## Na₄O₄Rh (I4/m, No. 87)
DFT-r2SCAN results
unit cell volume (Z = 2): 236.9 Å³
volume per atom: 13.16 Å³

## AsCrCuO₅ (C2/c, No. 15)
r2SCAN+rVV10 results
unit cell volume (32 atoms): 367.7 Å³

## I₆YZr (P2/m, No. 10)
r2SCAN+rVV10 results
unit cell volume (16 atoms): 640.3 Å³

## Cl₃GeRb (P2₁/m, No. 11)
PET-OMAD-S (machine-learned potential) results
unit cell volume: 302.1 Å³
number of atoms in the cell: 10

## CoNiSe₂ (P-4m2, No. 115)
DFT-r2SCAN results
unit cell volume: 76.96 Å³
number of formula units Z: 1

## MgPd5Al4 (P4/mmm)
PET-OMat-S (machine-learned potential) results
unit cell volume: 149.3 Å³
number of atoms in the cell: 10

## Cs₂F₆KRh (Fm-3m, No. 225)
r2SCAN-L results
unit cell volume: 743.1 Å³
number of formula units Z: 4
volume per atom: 18.58 Å³

## Ag₂BaSSe₃V (P1, No. 1)
SevenNet-l3i5 (machine-learned potential) results
remark: doubtful: it relaxed to a cell whose proportions differ from the given one's by over 8%
unit cell volume: 218.9 Å³
number of formula units Z: 1
volume per atom: 27.36 Å³

## SSe₂Sn₅Te₂ (R3m, No. 160)
DFT-HSE06 results
unit cell volume (hexagonal axes): 869.2 Å³
number of atoms in the cell: 30

## N₄Nb₂Ta (P4/mmm, No. 123)
DFT-r2SCAN results
unit cell volume (7 atoms): 78.68 Å³

## As₂Nb₃SiZr₃ (P-62m, No. 189)
DFT-r2SCAN results
unit cell volume (Z = 1): 163.4 Å³

## SrInBi2 (P4/mmm)
DFT-r2SCAN results
unit cell volume: 125.0 Å³
number of atoms in the cell: 4

## Ga₂MgRu₂Zn (P-3m1, No. 164)
DFT-HSE06 results
unit cell volume (6 atoms): 85.75 Å³

## CdMnTe2 (P3m1)
PET-OMat-S (machine-learned potential) results
remark: not the ground state
unit cell volume: 136.5 Å³
number of atoms in the cell: 4

## Ca6Mg3CdAl2 (I4mm)
DFT-PBEsol results
unit cell volume: 662.8 Å³
number of formula units Z: 2
volume per atom: 27.62 Å³

## Cs5Rb2Au5 (C2/m)
DFT-r2SCAN results
unit cell volume (24 atoms): 1180 Å³